Simulation summary

* Ca-Rh-Pt compound Ca4RhPt (#15): DFT (r2SCAN) E_hull 0.0 meV/atom, crystal binding energy relative to isolated atoms 3.83 eV atom⁻¹, total density of states (TDOS) at EF 0.45 per eV per atom, γ_band 6.36 mJ/(mol K²), mass per unit volume 4.72 g/cm³, formation energy per atom including spin-orbit coupling -0.571 eV atom⁻¹
* Hf-Cu-Al compound HfCu4Al8 (#139): DFT (r2SCAN) E_hull 48 meV/atom, crystal binding energy relative to isolated atoms 4.15 eV atom⁻¹, total density of states (TDOS) at EF 0.27 per eV per atom, γ_band 8.2 mJ/(mol K²), mass per unit volume 5.76 g/cm³, formation energy per atom including spin-orbit coupling -0.251 eV atom⁻¹
* zirconium zinc boride Zr2ZnB2 (#65): DFT (r2SCAN) E_hull 6 meV/atom, crystal binding energy relative to isolated atoms 5.81 eV atom⁻¹, total density of states (TDOS) at EF 0.21 per eV per atom, γ_band 2.40 mJ/(mol K²), mass per unit volume 6.59 g/cm³
* dysprosium rhodium carbide DyRh3C (#221): DFT (r2SCAN) E_hull 17 meV/atom, total density of states (TDOS) at EF 0.10 per eV per atom, γ_band 1.15 mJ/(mol K²), mass per unit volume 11.28 g/cm³
* plutonium osmium silicide Pu2Os3Si (#166): DFT (r2SCAN) E_hull 46 meV/atom, crystal binding energy relative to isolated atoms 6.26 eV atom⁻¹, total density of states (TDOS) at EF 1.51 per eV per atom, γ_band 21.36 mJ/(mol K²), mass per unit volume 17.23 g/cm³, formation energy per atom including spin-orbit coupling -0.407 eV atom⁻¹
* Sr3NiGa3 (C2/m): DFT (r2SCAN) E_hull 72 meV/atom, crystal binding energy relative to isolated atoms 3.05 eV atom⁻¹, total density of states (TDOS) at EF 0.61 per eV per atom, γ_band 10.15 mJ/(mol K²), mass per unit volume 4.71 g/cm³
* Ni9GeAs2 (P4/mmm): DFT (r2SCAN) E_hull 49 meV/atom, crystal binding energy relative to isolated atoms 4.45 eV atom⁻¹, total density of states (TDOS) at EF 0.70 per eV per atom, γ_band 19.9 mJ/(mol K²), mass per unit volume 9.33 g/cm³
* La-Pt-Ag compound La4PtAg3 (#25): DFT (r2SCAN) E_hull 19 meV/atom, crystal binding energy relative to isolated atoms 4.26 eV atom⁻¹, total density of states (TDOS) at EF 0.88 per eV per atom, γ_band 16.56 mJ/(mol K²), mass per unit volume 8.00 g/cm³, formation energy per atom including spin-orbit coupling -0.506 eV atom⁻¹
* Hf-Fe-Ir compound HfFeIr (#74): DFT (r2SCAN) E_hull 51 meV/atom, crystal binding energy relative to isolated atoms 6.70 eV atom⁻¹, total density of states (TDOS) at EF 0.60 per eV per atom, γ_band 4.26 mJ/(mol K²), mass per unit volume 15.11 g/cm³, formation energy per atom including spin-orbit coupling -0.666 eV atom⁻¹
* Y-Pd-In compound Y3Pd2In4 (#174): DFT (r2SCAN) E_hull 0.0 meV/atom, crystal binding energy relative to isolated atoms 4.17 eV atom⁻¹, total density of states (TDOS) at EF 0.37 per eV per atom, γ_band 7.83 mJ/(mol K²), mass per unit volume 7.58 g/cm³
* Sc-Ni-Ga compound Sc2Ni2Ga (#15): DFT (r2SCAN) E_hull 8 meV/atom, crystal binding energy relative to isolated atoms 4.65 eV atom⁻¹, total density of states (TDOS) at EF 0.64 per eV per atom, γ_band 7.55 mJ/(mol K²), mass per unit volume 5.84 g/cm³
* NbMnB4 (P6/mmm): DFT (r2SCAN) E_hull 32 meV/atom, crystal binding energy relative to isolated atoms 6.28 eV atom⁻¹, total density of states (TDOS) at EF 0.28 per eV per atom, γ_band 3.96 mJ/(mol K²), mass per unit volume 6.16 g/cm³
* Ba-Ag-Au-In compound Ba2Ag3AuIn4 (#115): DFT (r2SCAN) E_hull 39 meV/atom, crystal binding energy relative to isolated atoms 2.99 eV atom⁻¹, total density of states (TDOS) at EF 0.56 per eV per atom, γ_band 13.3 mJ/(mol K²), mass per unit volume 7.75 g/cm³, formation energy per atom including spin-orbit coupling -0.426 eV atom⁻¹
* potassium uranium plutonium telluride K2UPuTe4 (#10): r²SCAN+rVV10 E_hull 0.0 meV/atom, crystal binding energy relative to isolated atoms 4.06 eV atom⁻¹, total density of states (TDOS) at EF 0.27 per eV per atom, γ_band 5.12 mJ/(mol K²), mass per unit volume 6.06 g/cm³, formation energy per atom including spin-orbit coupling -1.329 eV atom⁻¹
* zirconium ruthenium silicide ZrRuSi (#62): DFT (r2SCAN) E_hull 15 meV/atom, crystal binding energy relative to isolated atoms 6.54 eV atom⁻¹, total density of states (TDOS) at EF 0.31 per eV per atom, γ_band 2.19 mJ/(mol K²), mass per unit volume 7.57 g/cm³
* V-Cr-Fe compound VCrFe6 (#200): DFT (r2SCAN) E_hull 101 meV/atom, crystal binding energy relative to isolated atoms 4.49 eV atom⁻¹, total density of states (TDOS) at EF 0.57 per eV per atom, γ_band 10.80 mJ/(mol K²), mass per unit volume 7.44 g/cm³
* La-Ni-Rh compound La4NiRh3 (#25): DFT (r2SCAN) E_hull 20 meV/atom, crystal binding energy relative to isolated atoms 5.25 eV atom⁻¹, total density of states (TDOS) at EF 0.42 per eV per atom, γ_band 7.92 mJ/(mol K²), mass per unit volume 8.17 g/cm³
* Pu3BrCl7 (#156): r²SCAN+rVV10 E_hull 126 meV/atom, crystal binding energy relative to isolated atoms 4.29 eV atom⁻¹, total density of states (TDOS) at EF 0.92 per eV per atom, γ_band 23.8 mJ/(mol K²), mass per unit volume 4.84 g/cm³, formation energy per atom including spin-orbit coupling -2.264 eV atom⁻¹
* Ta-Nb-In compound Ta4Nb5In (#123): DFT (r2SCAN) E_hull 37 meV/atom, crystal binding energy relative to isolated atoms 6.65 eV atom⁻¹, total density of states (TDOS) at EF 0.99 per eV per atom, γ_band 23.3 mJ/(mol K²), mass per unit volume 11.79 g/cm³, formation energy per atom including spin-orbit coupling -0.014 eV atom⁻¹
* palladium copper arsenide Pd8CuAs2 (#8): DFT (r2SCAN) E_hull 48 meV/atom, crystal binding energy relative to isolated atoms 4.11 eV atom⁻¹, total density of states (TDOS) at EF 0.44 per eV per atom, γ_band 11.6 mJ/(mol K²), mass per unit volume 10.61 g/cm³
* V-Mn-Pd compound VMnPd6 (#123): DFT (r2SCAN) E_hull 0.0 meV/atom, crystal binding energy relative to isolated atoms 4.40 eV atom⁻¹, total density of states (TDOS) at EF 0.65 per eV per atom, γ_band 12.32 mJ/(mol K²), mass per unit volume 10.51 g/cm³
* Sr-Ca-Rh-Zn compound SrCaRhZn (#160): r²SCAN+rVV10 E_hull 30 meV/atom, crystal binding energy relative to isolated atoms 3.26 eV atom⁻¹, total density of states (TDOS) at EF 0.75 per eV per atom, γ_band 7.08 mJ/(mol K²), mass per unit volume 4.15 g/cm³
* Y5InTe4 (I4/m): r²SCAN+rVV10 E_hull 0.0 meV/atom, crystal binding energy relative to isolated atoms 4.85 eV atom⁻¹, total density of states (TDOS) at EF 0.37 per eV per atom, γ_band 8.6 mJ/(mol K²), mass per unit volume 6.07 g/cm³, formation energy per atom including spin-orbit coupling -1.404 eV atom⁻¹
* Sr-Pd-Cu-Sn compound Sr2Pd3CuSn4 (#115): DFT (r2SCAN) E_hull 16 meV/atom, crystal binding energy relative to isolated atoms 3.93 eV atom⁻¹, total density of states (TDOS) at EF 0.44 per eV per atom, γ_band 10.4 mJ/(mol K²), mass per unit volume 7.45 g/cm³, formation energy per atom including spin-orbit coupling -0.640 eV atom⁻¹